{"formula": "krypton", "sg": "#225", "xc": "r2SCAN+D3(BJ)", "volume of the unit cell (4 atoms) [Å³]": 185.3}
{"formula": "β-AlGaO3", "xc": "LDA", "unit-cell volume (20 atoms) [Å³]": 196.9, "volume per atom [Å³]": 9.846}